* Ba<sub>2</sub>PtZrO<sub>6</sub> (Fm-3m, cubic), at a temperature of 600 K: r2SCAN cubic force at classical thermal amplitudes (% of harmonic) 20, percentage contribution of four-phonon processes to the scattering of heat-carrying phonons 10, tunnelling contribution as a percentage of thermal conductivity 10
* Sr<sub>2</sub>CaP<sub>2</sub> (Cmc2<sub>1</sub>, orthorhombic), at a temperature of 300 K: r2SCAN+rVV10 cubic force at classical thermal amplitudes (% of harmonic) 17, percentage contribution of four-phonon processes to the scattering of heat-carrying phonons 5, tunnelling contribution as a percentage of thermal conductivity 8
* Cs4Pa3US12 (Im-3m, #229), T/K = 600: r2SCAN+rVV10 cubic force at classical thermal amplitudes (% of harmonic) 27, percentage contribution of four-phonon processes to the scattering of heat-carrying phonons 25
* Zr<sub>2</sub>FePtBi<sub>2</sub> (I-42d, tetragonal), at a temperature of 600 K: r2SCAN cubic force at classical thermal amplitudes (% of harmonic) 19, percentage contribution of four-phonon processes to the scattering of heat-carrying phonons 6, tunnelling contribution as a percentage of thermal conductivity 6
* InPS<sub>4</sub> (I-4, tetragonal), at a temperature of 300 K: r2SCAN cubic force at classical thermal amplitudes (% of harmonic) 16, percentage contribution of four-phonon processes to the scattering of heat-carrying phonons 16, tunnelling contribution as a percentage of thermal conductivity 1
* La4Ni3O8 (I4/mmm), at 300 K: r2SCAN+U cubic force at classical thermal amplitudes (% of harmonic) 17, percentage contribution of four-phonon processes to the scattering of heat-carrying phonons 9, tunnelling contribution as a percentage of thermal conductivity 9
* Co<sub>21</sub>Ga<sub>2</sub>B<sub>6</sub> (Fm-3m, cubic), at a temperature of 300 K: r2SCAN cubic force at classical thermal amplitudes (% of harmonic) 18, percentage contribution of four-phonon processes to the scattering of heat-carrying phonons 9, tunnelling contribution as a percentage of thermal conductivity 10
* CoTiF<sub>6</sub> (R-3, rhombohedral), at a temperature of 300 K: r2SCAN+U cubic force at classical thermal amplitudes (% of harmonic) 20, percentage contribution of four-phonon processes to the scattering of heat-carrying phonons 18, tunnelling contribution as a percentage of thermal conductivity 9
* Ca<sub>3</sub>BiO<sub>3</sub>Cl<sub>3</sub> (Pnma, orthorhombic), at a temperature of 300 K: r2SCAN cubic force at classical thermal amplitudes (% of harmonic) 18, percentage contribution of four-phonon processes to the scattering of heat-carrying phonons 26, tunnelling contribution as a percentage of thermal conductivity 47
* La<sub>4</sub>Si<sub>2</sub>O<sub>7</sub>S<sub>3</sub> (I4<sub>1</sub>/amd, tetragonal), at a temperature of 600 K: r2SCAN cubic force at classical thermal amplitudes (% of harmonic) 20, percentage contribution of four-phonon processes to the scattering of heat-carrying phonons 30, tunnelling contribution as a percentage of thermal conductivity 49
* half-Heusler CePtBi, at a temperature of 600 K: r2SCAN+rVV10 cubic force at classical thermal amplitudes (% of harmonic) 23, percentage contribution of four-phonon processes to the scattering of heat-carrying phonons 19, tunnelling contribution as a percentage of thermal conductivity 4
* Ca2SnO4 (Imma), at 300 K: r2SCAN cubic force at classical thermal amplitudes (% of harmonic) 17, percentage contribution of four-phonon processes to the scattering of heat-carrying phonons 3, tunnelling contribution as a percentage of thermal conductivity 3
* Ir<sub>3</sub>Sn<sub>7</sub> (Im-3m, cubic), at a temperature of 600 K: r2SCAN cubic force at classical thermal amplitudes (% of harmonic) 23, percentage contribution of four-phonon processes to the scattering of heat-carrying phonons 7, tunnelling contribution as a percentage of thermal conductivity 15
* Ba<sub>5</sub>SrTe<sub>6</sub> (C2/m, monoclinic), at a temperature of 600 K: r2SCAN+rVV10 cubic force at classical thermal amplitudes (% of harmonic) 29, percentage contribution of four-phonon processes to the scattering of heat-carrying phonons 22
* Ba2Mn2Sb2O (P63/mmc), at 300 K: r2SCAN+rVV10 cubic force at classical thermal amplitudes (% of harmonic) 20, percentage contribution of four-phonon processes to the scattering of heat-carrying phonons 9, tunnelling contribution as a percentage of thermal conductivity 2
* Ca<sub>2</sub>BiMnO<sub>6</sub> (Cmc2<sub>1</sub>, orthorhombic), at a temperature of 600 K: r2SCAN+U cubic force at classical thermal amplitudes (% of harmonic) 23, percentage contribution of four-phonon processes to the scattering of heat-carrying phonons 20, tunnelling contribution as a percentage of thermal conductivity 41
* CrWF<sub>6</sub> (R-3, rhombohedral), at a temperature of 600 K: r2SCAN+U cubic force at classical thermal amplitudes (% of harmonic) 26, percentage contribution of four-phonon processes to the scattering of heat-carrying phonons 18, tunnelling contribution as a percentage of thermal conductivity 10
* MnAl<sub>2</sub>TeO<sub>8</sub> (Cmmm, orthorhombic), at a temperature of 600 K: r2SCAN+U cubic force at classical thermal amplitudes (% of harmonic) 16, percentage contribution of four-phonon processes to the scattering of heat-carrying phonons 6, tunnelling contribution as a percentage of thermal conductivity 4
* Eu<sub>3</sub>GaO<sub>6</sub> (Cmc2<sub>1</sub>, orthorhombic), at a temperature of 600 K: r2SCAN cubic force at classical thermal amplitudes (% of harmonic) 25, percentage contribution of four-phonon processes to the scattering of heat-carrying phonons 8, tunnelling contribution as a percentage of thermal conductivity 16
* Mg<sub>2</sub>ScTaO<sub>6</sub> (R3, rhombohedral), at a temperature of 600 K: r2SCAN cubic force at classical thermal amplitudes (% of harmonic) 20, percentage contribution of four-phonon processes to the scattering of heat-carrying phonons 6, tunnelling contribution as a percentage of thermal conductivity 16
* K<sub>3</sub>InP<sub>2</sub> (Ibam, orthorhombic), at a temperature of 300 K: r2SCAN+rVV10 cubic force at classical thermal amplitudes (% of harmonic) 25, percentage contribution of four-phonon processes to the scattering of heat-carrying phonons 15, tunnelling contribution as a percentage of thermal conductivity 14
* BiMgRuO6 (P-31c), at 300 K: r2SCAN cubic force at classical thermal amplitudes (% of harmonic) 14, percentage contribution of four-phonon processes to the scattering of heat-carrying phonons 5, tunnelling contribution as a percentage of thermal conductivity 7
* Sr2Ca2SbAsO (I4mm), at 600 K: r2SCAN+rVV10 cubic force at classical thermal amplitudes (% of harmonic) 22, percentage contribution of four-phonon processes to the scattering of heat-carrying phonons 19, tunnelling contribution as a percentage of thermal conductivity 10
* antifluorite rubidium oxide, at a temperature of 300 K: r2SCAN+rVV10 cubic force at classical thermal amplitudes (% of harmonic) 24, percentage contribution of four-phonon processes to the scattering of heat-carrying phonons 20, tunnelling contribution as a percentage of thermal conductivity 7